First-principles data

TaFe5Pt6 [Cmmm]; r²SCAN+SOC; orbital moments (spins along c, Ta) -0.043 μB
CrMnRh$_{2}$ [P4/mmm, No. 123]; r²SCAN+SOC; orbital moments (spins along a, Rh) 0.005 μB
ZnMnCr4S8 [F-43m]; r²SCAN+SOC; orbital moments (spins along a, Mn) 0.003 μB; orbital moments (spins along a, Cr) -0.019 μB
Mn3Pt [Pmmn]; r²SCAN+SOC; orbital moments (spins along b, Pt) 0.030 μB